ZnCu2GeS2Se2(1 1 0) in Pmn2_1, thickness t = 10.0 Å | HSE06 | surface EA: 3.51 eV
RbIO3 (rubidium iodate) in Pmn2_1, (1 1 0) face, thickness t = 10.9 Å | MS1 | surface EA: 2.11 eV
NaLiCO3 (lithium sodium carbonate) in P1, (0 1 1) face, Li termination above Li and O, from the bulk band edges | r2SCAN | surface EA: -0.04 eV
indium chromium sulfide (In7Cr9S24) in Cm, (0 1 0) face, In termination above 2 S, InCr2S4, 2 S, Cr and CrS, from the bulk band edges | r2SCAN | surface EA: 4.96 eV
α-tin(3 1 1) in Fd-3m, slab thickness 7.9 Å, H-passivated | SCAN+rVV10 | surface EA: 4.02 eV
Mg3TeSe2(0 1 0) in Cc, MgTeSe termination above Mg, from the bulk band edges | HSE06 | surface EA: 3.36 eV
AgAlSeS in I212121, (110) surface, ending in S over AgAl, from the bulk band edges | r2SCAN | surface EA: 4.06 eV
magnesium cadmium sulfide (MgCd2S3) in Cmc2_1, (1 1 0) face, Cd2S2 termination above MgCdS2, from the bulk band edges | r2SCAN | surface EA: 4.20 eV
BaAg2S2 in P-3m1, (10-11) surface, ending in Ag over S, from the bulk band edges | r2SCAN | surface EA: 2.97 eV
K2MoO4 in C2/m, (001) surface, ending in O over O and K, from the bulk band edges | r2SCAN | surface EA: 2.16 eV
AlZnAg2F7 weberite(0 0 1), F termination above 2 F, from the bulk band edges | r2SCAN | surface EA: 4.80 eV
Ca4PBr5(0 1 0) in C2/m, thickness t = 8.3 Å | MGGAC | surface EA: 1.92 eV